Calculated properties

DFT-r2SCAN gives Nb5Au2 intermetallic in #139 a mean atomic volume of 17.9 Å³/atom.
DFT-r2SCAN gives AmPt in Cmcm a ρ × λ (worst axis) of 21.7 ×10⁻¹⁶ Ω m² and a degree of transport spin polarisation of -46 %.
DFT-r2SCAN gives Sc2MgPt2 in Immm an unscreened plasma energy of the conduction electrons of 4.28 eV, a lowest principal unscreened plasma frequency of 2.90 eV, a lowest plasmon energy of 12.00 eV, a −Re(ε)/Im(ε) at a wavelength of 633 nm of 0.13, a fraction of incident sunlight absorbed by an opaque specimen of 44 % and a fraction of daylight transmitted by a 10-nm-thick film of 35 %.
DFT-r2SCAN gives Co4BP3 in #6 an average Bader charge of Co of 0.17 e, an average Bader charge of B of -0.14 e and an average Bader charge of P of -0.19 e.
r2SCAN+rVV10 with HSE06 band edges gives P21/c PrCuS2(110) on I-42d CuAlTe2(103) (remark: 4f levels left out) a valence band discontinuity ΔEv (positive if higher in PrCuS2) of -0.0730 eV and a conduction band discontinuity ΔEc (positive if higher in PrCuS2) of -0.127 eV.
DFT-r2SCAN predicts that yttrium zinc carbide (Y2ZnC) in #194 has an unscreened plasma energy of the conduction electrons of 2.69 eV, a lowest principal unscreened plasma frequency of 0.30 eV, a lowest plasmon energy of 12.12 eV, a fraction of incident sunlight absorbed by an opaque specimen of 50 %, a fraction of daylight transmitted by a 10-nm-thick film of 31 % and a width of the hyperbolic region of 0.03 eV.
DFT-r2SCAN predicts that cesium sodium cadmium fluoride (Cs4NaCd3F12) in #229 has a Fermi-level DOS projected onto Cd 4d orbitals (per eV per Cd atom) of 0.45 and a Fermi-level DOS projected onto F 2p orbitals (per eV per F atom) of 0.43.
r2SCAN+DMFT at 600 K with a fixed double counting, paramagnetic gives Ti6ZnSn intermetallic in #187 (double counting: fixed, bands: r2scan, kelvin: 600) a DMFT bandgap Eg in the PM phase of 0.0 eV, a mass renormalisation factor within DMFT of 1.24, a γ_DMFT per f.u. of 14.2 mJ/(mol K²), a DMFT local moment m_loc on long timescales of 0.16 μB and an equal-time local moment from DMFT of 1.665 μB.
r2SCAN+U gives sodium iron rhenium oxide (Na2FeReO6) in #148 an effective mass of electrons in the (001) plane of 1.6 m_0 and a me* along c of 1.0 m_0.
DFT-r2SCAN predicts that ZrPtSi in Pnma has an absorption cross section per particle volume (C_abs/V) for a small sphere immersed in water, 400 to 700 nm of 12 μm²/μm³ and an absorption cross section per particle volume (C_abs/V) for a small sphere immersed in water, 700 to 1350 nm of 3.1 μm²/μm³.
MACE-MPA-0 (machine-learned potential) gives ordered Rb0.6Li0.4I in #71 a lowest optical-branch frequency at the BZ center (negative for an imaginary mode) of -102.5 1/cm.
DFT-r2SCAN predicts that ordered Zn0.5Cd0.5Te in #115 ((2+2) SL) has a mean atomic volume of 31.8 Å³/atom.
r2SCAN with HSE06 band edges predicts that a W-for-Nb substitution in strontium niobium nitride (Sr2NbN3) in #15 has a number of unpaired electrons (q = +1) of 0.00, a number of unpaired electrons (q = 0) of 1 and a number of unpaired electrons (q = -1) of 0.00.
SevenNet-l3i5 (machine-learned potential) gives Ir2Rh intermetallic in #71 a lowest optical-branch frequency at the BZ center (negative for an imaginary mode) of 88.95 1/cm.
DD-r2SCANH with spin-orbit coupling predicts that vacancy-ordered double perovskite cesium hexabromostannate(IV) (structure from r2SCAN with the rVV10 vdW correction) has a theoretical smallest direct band-gap energy Eg,dir of 3.48 eV.
r2SCAN+rVV10 gives gold chromium selenide (AuCrSe2) in #160 a magnetic moment of 0.75 μB per atom.